DFT results

Within DFT-HSE06, MnIn15Te7Se16I (Cm) is found to have a calculated electronic band gap of 2.15 eV.
Within DFT-r2SCAN, Sr4Ta3O10 (I4/mmm) is found to have a calculated electronic band gap of 0.00 eV.
NbRu2Ni (P4/mmm) ((100)-plane biaxial strain: -3.6%) was studied in DFT-r2SCAN, where its calculated electronic band gap equals 0.00 eV.
Within DFT-HSE06, C5H16ClN2O4PPd (P-1) is found to have a calculated electronic band gap of 4.02 eV.
VRe (P21/m) (+4.5% shear strain between [010] and [100]) was studied in DFT-PBEsol, where its calculated electronic band gap equals 0.00 eV.
Within DFT-HSE06, BaMgFeF7 (P21/c) is found to have a calculated electronic band gap of 5.31 eV.
Within DFT-HSE06, Ca2CoNbO6 (P21/m) is found to have a calculated electronic band gap of 3.05 eV.
Within DFT-HSE06, Pb5STe4 (C2/m) is found to have a calculated electronic band gap of 1.07 eV.
CaCuSb(11-20) (P63/mmc) (4.4 Å thin film) was studied in DFT-HSE06, where its calculated electronic band gap equals 1.62 eV.
C14H15NO6 (P-1) was studied in DFT-HSE06, where its calculated electronic band gap equals 3.43 eV.
Within evGW0, Ga2SnTe (I-42d) is found to have a calculated electronic band gap of 0.59 eV.
Within GW (G₀W₀@r2SCAN), Hf7ZrO16 (I-4m2) is found to have a calculated electronic band gap of 6.68 eV.